{"formula": "a-SiAsSe (atomic ratio Si:As:Se = 21:46:33)", "xc": "r2SCAN+rVV10", "remark": "a learned potential made the glass", "mass density [g/cm3]": 3.943, "tensile modulus [GPa]": 20.195, "average coordination number": 2.883, "mean bond length [angstrom]": 2.393, "formation energy relative to the pure elements [eV atom⁻¹]": -0.113}
{"formula": "tetragonal Ni₅ZnTe", "sg": "#123", "xc": "r2SCAN meta-GGA", "remark": "metallic, and in good metals electrons carry most of the heat", "Pugh's ductility index (B/G)": 2.56, "P-wave velocity V_P [km/s]": 5.24, "transverse speed of sound [km/s]": 2.66, "average speed of sound [km/s]": 2.98, "T_Debye [K]": 378, "glass limit of κ_lat [W/m·K]": 1.1}
{"formula": "CoAgCu6", "sg": "P4/mmm", "case": "Fe substituting for Co, 1 in 4", "xc": "r2SCAN meta-GGA", "density of electronic states g(E) within roughly 0.4 eV on either side of the Fermi level [states/eV per atom]": 0.412, "DOS spin polarization near E_F [%]": -33.72, "net spin magnetisation per cell [μ_B]": 7.679, "maximum spin magnetic moment on a single atom [μ_B]": 2.919}
{"formula": "tetragonal CoAgZn₆", "sg": "#123", "xc": "r2SCAN meta-GGA", "formation energy [eV atom⁻¹]": 0.00}
{"formula": "interface between thallium(0001) and Ta-terminated tantalum diboride (0001) (aluminium diboride type)", "xc": "r2SCAN+rVV10", "separation work [J m⁻²]": 2.26, "metal–substrate work of adhesion W_a (not exceeding 2σ_metal) [J m⁻²]": 0.94, "contact angle [deg]": 0, "equilibrium interfacial distance d_0 [angstrom]": 2.53}
{"formula": "orthorhombic Ca₂Cu₉Zn₃", "sg": "#21", "xc": "r2SCAN meta-GGA", "volume-normalised absorption cross-section of a small spherical particle in water over 400–700 nm [μm²/μm³]": 23, "volume-normalised absorption cross-section of a small spherical particle in water over 700–1350 nm [μm²/μm³]": 2.7}
{"formula": "tetragonal AgPbTeF", "sg": "#129", "xc": "MVS", "electron effective mass [m₀]": 0.29}
{"formula": "orthorhombic Sn₄Te₃Se", "sg": "#65", "xc": "r2SCAN with spin–orbit coupling", "remark": "The undoped crystal's own electrons and holes change the coefficient by 10 μV/K or more up to 10¹⁹ per cm³ at 300 K, up to 10¹⁹ at 600 K and up to 10²⁰ at 900 K, and the second set's often at heavier doping and lower temperature too. Those values, of which some even have their sign reversed, hang on the overlap, and on giving electrons and holes the same relaxation time. r2SCAN can close a real gap. HSE06 gives these bands no gap", "undoped a-axis Seebeck coefficient at 300 K [uV/K]": -30, "undoped a-axis Seebeck coefficient at 600 K [uV/K]": 23, "undoped a-axis Seebeck coefficient at 900 K [uV/K]": 61, "thermoelectric power of the undoped crystal parallel to the b axis at 300 K [uV/K]": -73, "thermoelectric power of the undoped crystal parallel to the b axis at 600 K [uV/K]": -18, "thermoelectric power of the undoped crystal parallel to the b axis at 900 K [uV/K]": 30}